r2SCAN predicts that Cu4NiZn5 (#123) has an E_hull of 6 meV per atom, a cohesive energy of 2.89 eV atom⁻¹, a density of states at the Fermi level of 0.31 per eV per atom, a bare Sommerfeld coefficient of 7.4 mJ/(mol K²) and a ρ_calc of 8.66 g/cc.